SOGGA11 gives ZrNb2WC4 in C2/m, No. 12 a unit cell volume (16 atoms) of 182.2 Å³.